First-principles data

With r2SCAN+rVV10, we obtain for Yb3Si5 (P-62m) a net magnetic moment of 0.00 μB/formula unit.
With PBE+U, we obtain for EuInSbBi (P6/mmm) a net magnetic moment of 0.00 μB/formula unit.